Calculated properties

Compound & Symmetry & Method & VLT (10 nm film) [%] & Width of the hyperbolic frequency range [eV] & Mean imaginary part of the interband dielectric function from 800 to 2500 nm \\
\hline
SrNb$_5$O$_8$ & P4/m, #83 & DFT-r2SCAN & 36 & 0.00 & 5.1 \\
Ca$_4$PtAg & P4/mmm, #123 & DFT-r2SCAN & 45 & 0.00 & 27 \\
La$_4$IrPtAu$_2$ & P2/m, #10 & DFT-r2SCAN & 50 & 0.00 & 27 \\
Ba$_3$ScSb$_2$O$_9$ & P$\bar{3}$m1, #164 & DFT-r2SCAN & 87 & 0.67 & 0.03 \\